crystal	symmetry	case	functional	remark	result
LiPaMoO₄	C2/m, No. 12	-	r2SCAN+U shifted to the HSE06 gap	-	calculated absorption edge offset above Eg 0.26 eV; direct-transition absorption onset at α = 10 × 10⁴ cm⁻¹ 2.30 eV; absorption coefficient at 589 nm from direct transitions 7.9 per μm; ideal solar cell efficiency for a 0.5 μm thick absorber with direct absorption only 22.1 %
SrSnF₆	Fm3̄m, No. 225	Sb-for-Sn substitution (SbSn)	r2SCAN with HSE06 band edges	-	trap level Et − Ev (+1/0) 5.56 eV; trap depth Ec − Et (+1/0) 2.54 eV; trap level Et − Ev (0/-1) 5.96 eV; trap depth Ec − Et (0/-1) 2.14 eV
zircon-type ZrSiO₄	-	La-N pair (LaZr–NO)	PBE0	La_Zr–N_O(+4) may not be converged; the host may rearrange around La_Zr–N_O(+4); N_O(+5) can rearrange into a lower defect; N_O(+5) may not be converged; the host may rearrange around N_O(+5)	Eb (La_Zr⁻¹ + N_O⁺⁵ -> (La_Zr-N_O)⁺⁴, energy cost of separating the pair) 1.27 eV
Ca₂Fe₇O₁₁(001)	C2/m, No. 12	top layer O, then Fe, from the bulk band edges	DFT (r2SCAN)	-	E_vac − E_CBM 4.58 eV
B₂O₃-II	-	electrons	r2SCAN + SOC	-	Seebeck coefficient at 900 K and a carrier concentration of 1e+18 cm⁻³ -623 uV/K; Seebeck coefficient at 900 K and a carrier concentration of 1e+19 cm⁻³ -427 uV/K; Seebeck coefficient at 900 K and a carrier concentration of 1e+20 cm⁻³ -248 uV/K; Seebeck coefficient at 900 K and a carrier concentration of 1e+21 cm⁻³ -154 uV/K
ZrNb₆Cl₁₈	R3̄, No. 148	-	r2SCAN+rVV10 shifted to the HSE06 gap	-	calculated absorption edge offset above Eg 0.11 eV; direct-transition absorption onset at α = 10 × 10⁴ cm⁻¹ 1.57 eV; absorption coefficient at 589 nm from direct transitions 0.00 per μm; ideal solar cell efficiency for a 0.5 μm thick absorber with direct absorption only 20.5 %
LaOBr	P4/nmm	electrons	r2SCAN + SOC	-	Seebeck coefficient at 600 K and a carrier concentration of 1e+18 cm⁻³ -572 uV/K; Seebeck coefficient at 600 K and a carrier concentration of 1e+19 cm⁻³ -375 uV/K; Seebeck coefficient at 600 K and a carrier concentration of 1e+20 cm⁻³ -188 uV/K; Seebeck coefficient at 600 K and a carrier concentration of 1e+21 cm⁻³ -48 uV/K
layered LiCrO₂	-	at T = 600 K	r2SCAN+U	-	lattice thermal conductivity along the a axis within a single 100 nm grain 7.5 W/mK; κL along b in a single 100 nm grain 7.5 W/mK; intragrain lattice thermal conductivity along c for a grain size of 100 nm 2.5 W/mK